DFT results

- CsNaBi$_2$Ti$_4$O$_{12}$ in Amm2: GGA-PBEsol (remark: doubtful) electron effective mass 0.54 m_e
- In$_3$Ga$_5$P$_7$Sb in Pm: LAK onset of strong absorption (10 per μm) 2.679 eV, reflectance at 589 nm 30.10 %, refractive index at 589 nm 3.425, extinction coefficient at 589 nm 0.134, refractive index at 193 nm 1.468, extinction coefficient at 193 nm 2.616
- Cs$_2$TiTe$_2$Se in P-1: HSE06 calculated band gap 1.7 eV
- C6H6FeN3O2S in P-1: r2SCAN+rVV10 electrons per atom (filled shells, Fe 3d) 6.5, band centre from the valence band top (filled shells, Fe 3d) -1.84 eV, electrons per atom (filled shells, C 2p) 2.8, band centre from the valence band top (filled shells, C 2p) -4.92 eV, electrons per atom (filled shells, O 2p) 3.9, band centre from the valence band top (filled shells, O 2p) -6.17 eV
- La$_3$SbSe$_6$ in Cmc2$_1$, (021) surface plane, Se termination above Sb, from the bulk band edges: r2SCAN+rVV10 surface electron affinity 3.9 eV
- TiBi$_4$ in Ibam: r2SCAN+rVV10 resistivity times mean free path along worst axis 26.0 ×10⁻¹⁶ Ω m²
- Sr3Al2As4 in C2/c, Al vacancy: HSE06 (remark: further charges may be stable) transition level above valence band (+3/+1) 0.12 eV, transition level below conduction band (+3/+1) 1.65 eV, transition level above valence band (+1/-1) 0.56 eV, transition level below conduction band (+1/-1) 1.22 eV, transition level above valence band (-1/-3) 0.75 eV, transition level below conduction band (-1/-3) 1.03 eV
- VPt$_3$Zn$_2$ in P4/mmm, +0.8% biaxial strain in the (001) plane: GGA-PBEsol volume 14 Å³/atom
- anti-K2NiF4-type Ca$_4$As$_2$O: r2SCAN+rVV10 shear modulus 47 GPa, Young's modulus 113 GPa
- KCaRuCl$_6$ in P-31c: r2SCAN+rVV10 hole mass (in the ab plane) 13 m_e, hole mass (along c) 35 m_e
- Ge6S5Se in C2/m: GGA-PBEsol lowest optical phonon at the zone centre (negative if imaginary) -91.12 cm⁻¹
- Li4PbCoO6 in C2, #5: r2SCAN+U magnetic moment 0.0 μB/atom
- In3SI7 in P3m1: r2SCAN+rVV10 field gradient Vzz (In) -3.02 ×10²¹ V/m², field gradient's asymmetry (In) 0.12, quadrupole coupling size (In) 56.4 MHz, highest NQR line (In) 9.38 MHz, field gradient Vzz (S) -6.81 ×10²¹ V/m², field gradient's asymmetry (S) 0.00
- Al$_2$AsSe$_4$ in P4/nnc: r2SCAN+rVV10 shifted to the HSE06 gap refractive index at long wavelengths 2.89, electronic permittivity 8.37, refractive index at 589 nm 3.33, birefringence at long wavelengths 0.466, birefringence at 589 nm 0.807, onset of direct absorption at 1 per μm 2.57 eV
- PdInSn$_2$ in P2$_1$/m: r²SCAN reflectance (450 nm) 71 %, reflectance (550 nm) 70 %, reflectance (633 nm) 71 %, reflectance (650 nm) 72 %
- LaPtGe in I4$_1$md: r²SCAN rms displacement at 298 K (La, c) 0.097 Å, rms displacement at 298 K (La, perpendicular to c) 0.096 Å, rms displacement at 298 K (Pt, c) 0.091 Å, rms displacement at 298 K (Pt, perpendicular to c) 0.095 Å, rms displacement at 298 K (Ge, c) 0.086 Å, rms displacement at 298 K (Ge, perpendicular to c) 0.106 Å
- Ag$_8$Hg$_3$Ge$_4$MoTe$_8$S$_8$ in P1: r2SCAN+rVV10 formation energy -0.1 eV/atom
- K4CuP2S8 in P-1: r2SCAN+rVV10 volume 25 Å³/atom
- Nb$_3$VO$_5$ in P-1: r2SCAN+U shear modulus 88 GPa, Young's modulus 222 GPa
- alpha-Al2O3 in R-3c, Y on Al's site next to interstitial O: HSE06 metastable transition level above valence band (0/-1) 4.27 eV, metastable transition level below conduction band (0/-1) 3.83 eV
- Ag$_2$Ga$_2$Se$_3$S in C2: r2SCAN shifted to the HSE06 gap refractive index at long wavelengths 2.61, electronic permittivity 6.83, refractive index at 589 nm 2.92, birefringence at long wavelengths 0.061, birefringence at 589 nm 0.155, onset of direct absorption at 1 per μm 1.81 eV
- ScZr$_5$ in P-62m: r²SCAN interband ε2 (0.5 eV) 53, interband ε2 (0.75 eV) 64, interband ε2 (1 eV) 46, interband ε2 (1.25 eV) 34, interband ε2 (1.5 eV) 34, interband ε2 (2 eV) 27
- CsV(SO4)2 in P-3, at 300 K: r2SCAN+U median speed (heat carriers along the best direction) 1.9 km/s
- KNaEuNbO$_5$ in P4/nmm: r²SCAN mean phonon frequency (K) 107 cm-1, mean phonon frequency (Na) 240 cm-1, mean phonon frequency (Eu) 131 cm-1, mean phonon frequency (Nb) 273 cm-1, mean phonon frequency (O) 403 cm-1
- Zr(10-10)/4H SiC(11-20) junction: r2SCAN+rVV10 (remark: this method failed a lab check: work of separation) work of separation 4.22 J/m²
- MnCr$_2$Se$_6$ in C2/m, at 300 K: r2SCAN+rVV10 (remark: metallic, and in good metals electrons carry most of the heat; the lattice part leaves out scattering by electrons, so may be too high) lattice thermal conductivity within one 100 nm grain (a) 2.2 W/(m K), lattice thermal conductivity within one 100 nm grain (b) 7.0 W/(m K), lattice thermal conductivity within one 100 nm grain (c) 3.3 W/(m K)
- amorphous indium zinc oxide (In$_{0.78}$Zn$_{0.22}$O$_{1.39}$): r2SCAN+rVV10 (remark: a learned potential made the glass) electronic dielectric constant 4.53, static dielectric constant 16.0
- Li$_8$N$_2$Se in I4$_1$md, Se antisite on the N site, in the growth that favours it most: r2SCAN with HSE06 band edges formation energy with Fermi level in mid gap 1.22 eV
- monoclinic PrSc$_3$(BO$_3$)$_4$: r²SCAN (remark: 4f levels left out) calculated band gap 5.0 eV
- BaLa$_2$(TeO$_6$)(O$_2$) in P-1: r2SCAN shifted to the HSE06 gap refractive index at long wavelengths 1.78, electronic permittivity 3.15, refractive index at 589 nm 1.80, birefringence at long wavelengths 0.062, birefringence at 589 nm 0.065, Abbe number 45
- HfZr2Pd4P4 in Pm: r²SCAN elastic constant (C11) 192 GPa, elastic constant (C12) 110 GPa, elastic constant (C13) 101 GPa, elastic constant (C22) 232 GPa, elastic constant (C23) 118 GPa, elastic constant (C33) 275 GPa
- infinite-layer SrCuO$_2$: WC formation energy -1.8 eV/atom